When rhombohedral Ge3SnTe4 in R3m, rhombohedral is calculated with PET-OMAD-S (machine-learned potential), the volume of the conventional unit cell (hexagonal axes) is 661.5 Å³ and the number of formula units Z is 3.
We ran DFT (LDA) on tetragonal Mo8V in I4/mmm, tetragonal and found that its volume of the conventional unit cell (Z = 2) is 267.1 Å³.
When cubic LiO4Rb2V in F-43m, cubic is calculated with r2SCAN+U, the volume of the conventional unit cell (Z = 4) is 553.3 Å³.
We ran DFT-r2SCAN on orthorhombic IrNiSi in Pnma, orthorhombic and found that its volume of the conventional unit cell (Z = 4) is 146.0 Å³.
When Pb3B4O6F6 in P1 is calculated with DFT-PBEsol, the volume of the conventional unit cell (Z = 1) is 232.6 Å³.
When monoclinic BaCa3O4 in C2/m, monoclinic is calculated with rigid-ion Morse (force field), the volume of the conventional unit cell is 242.8 Å³ and the number of atoms in the cell is 16.
We ran BEEF-vdW on cubic cesium calcium chloride and found that its volume of the conventional unit cell is 168.6 Å³ and its number of formula units Z is 1.
We ran vdW-DF-cx on rhombohedral CuIr3Sr2 in R-3m, rhombohedral and found that its volume of the conventional unit cell (hexagonal axes, 18 atoms) is 333.4 Å³ and its volume per atom is 18.52 Å³.
We ran DFT-r2SCAN on H8Zn3P2O12 in P21/c and found that its volume of the conventional unit cell (50 atoms) is 433.0 Å³.
We ran DFT-PBE on tetragonal LiPt6Zr in P4/mmm, tetragonal and found that its volume of the conventional unit cell is 124.6 Å³ and its number of formula units Z is 1.
We ran SevenNet-0 (machine-learned potential) on rhombohedral AlGaO6Zn3 in R3m, rhombohedral and found that its volume of the conventional unit cell (hexagonal axes, Z = 3) is 370.9 Å³.
When Ti2WCN2 in Imm2 is calculated with DFT-PBEsol, the volume of the conventional unit cell is 116.3 Å³ and the number of atoms in the cell is 12.
When cubic AlCaMgZn in F-43m, cubic is calculated with DFT-PBEsol, the volume of the conventional unit cell is 329.4 Å³ and the number of formula units Z is 4.
When BaFe2S3 in Cmcm is calculated with DFT-PBE (remark: doubtful), the volume of the conventional unit cell (Z = 4) is 485.9 Å³.
When α-gadolinium is calculated with r2SCAN+D3, the volume of the conventional unit cell is 65.96 Å³ and the number of atoms in the cell is 2.
When cubic AgPtScZn in F-43m, cubic is calculated with DFT-r2SCAN, the volume of the conventional unit cell is 264.6 Å³, the number of formula units Z is 4 and the volume per atom is 16.54 Å³.
When tetragonal OS4Sr5 in I4, tetragonal is calculated with r2SCAN+rVV10, the volume of the conventional unit cell is 506.6 Å³ and the number of formula units Z is 2.
We ran r2SCAN-L on rhombohedral LaMg2NbO6 in R3, rhombohedral and found that its volume of the conventional unit cell (hexagonal axes, Z = 3) is 357.9 Å³.
We ran DFT (LDA) on CsRbO2 in C2221 and found that its volume of the conventional unit cell is 358.9 Å³ and its number of formula units Z is 4.
When tetragonal As2Ca2CsRb in P4mm, tetragonal is calculated with MACE-MPA-0 (machine-learned potential), the volume of the conventional unit cell is 214.4 Å³ and the number of formula units Z is 1.
When orthorhombic vanadium disilicide (VSi2) in Fddd, orthorhombic is calculated with DFT-r2SCAN, the volume of the conventional unit cell (Z = 8) is 300.0 Å³ and the volume per atom is 12.50 Å³.
When AlB2-type MgB2 in P6/mmm is calculated with DFT-HSE06, the volume of the conventional unit cell (3 atoms) is 28.56 Å³.
When trigonal CoMg2 in P-3m1, trigonal is calculated with PET-OMat-S (machine-learned potential), the volume of the conventional unit cell (Z = 1) is 51.24 Å³.
We ran DFT-r2SCAN on TaWN in P3m1 and found that its volume of the conventional unit cell is 38.29 Å³, its number of formula units Z is 1 and its volume per atom is 12.76 Å³.
When rhombohedral Ca3S8SiSr3 in R-3m, rhombohedral is calculated with SevenNet-0 (machine-learned potential), the volume of the conventional unit cell (hexagonal axes) is 1152 Å³, the number of formula units Z is 3 and the volume per atom is 25.61 Å³.
We ran DFT-r2SCAN on orthorhombic LuN4O2ScTa2 in Fmm2, orthorhombic and found that its volume of the conventional unit cell (Z = 4) is 478.1 Å³.
When hexagonal GeN2Sn in P6_3/mmc, hexagonal is calculated with OFR2, the volume of the conventional unit cell is 109.0 Å³ and the number of formula units Z is 2.
We ran DFT-r2SCAN on Sr2PbO4-type cadmium stannate and found that its volume of the conventional unit cell (Z = 2) is 177.5 Å³.
We ran DFT-PBEsol on monoclinic As2La5SSc in Cm, monoclinic and found that its volume of the conventional unit cell is 494.2 Å³, its number of formula units Z is 2 and its volume per atom is 27.45 Å³.
When MgNiPCl in I-4m2 is calculated with DFT-PBE, the volume of the conventional unit cell is 286.8 Å³ and the number of formula units Z is 4.
We ran SevenNet-l3i5+D3(BJ) (machine-learned potential) on RbLiSnCl6 in P312 and found that its volume of the conventional unit cell (Z = 1) is 261.0 Å³.
When Hf4O in Pm-3m is calculated with MACE-MPA-0 (machine-learned potential), the volume of the conventional unit cell is 89.81 Å³, the number of formula units Z is 1 and the volume per atom is 17.96 Å³.